{"compound": "At2Cl2Cs2Pb", "space_group": "I4/mmm, #139", "method": "r²SCAN", "cell volume V (14 atoms) [Å³]": 640.1, "volume per atom [Å³]": 45.72}
{"compound": "In7AlN8", "space_group": "Cm", "method": "MACE-MPA-0+D3(BJ) (machine-learned potential)", "unit cell volume (32 atoms) [Å³]": 479.7}
{"compound": "Al3Cd2InO8", "space_group": "Cm, #8", "method": "GGA-PBEsol", "cell volume V [Å³]": 319.9, "number of formula units Z": 2}
{"compound": "Cs2Th2As3", "space_group": "P-6m2", "method": "rev-vdW-DF2", "volume of the unit cell (7 atoms) [Å³]": 273.6, "volume per atom [Å³]": 39.08}